Calculated properties

Within PET-OMat, harmonic, on a structure that the potential relaxed and DFT didn't, LiVH4 in P4/mmm (element: H) is found to have a root-mean-square displacement of H along one axis at 298 K by a learned potential of 0.145 Å.